First-principles data

| formula | space group | case | theory | mean nearest-neighbour Zr–Ge distance [Å] | mean nearest-neighbour Hf–Ge distance [Å] |
|---|---|---|---|---|---|
| Zr0.75Hf0.25Ge2 | Cmcm | random alloy | DFT (r2SCAN) | 2.90 | 2.89 |